Calculated properties

According to HSE, Li2Hg2GePo5 (space group C2) has a total spin moment of 0.00 μB/formula unit.
At the r²SCANh level, Na2W2O7 (space group Cmc21) shows a total spin moment of 0.00 μB/formula unit.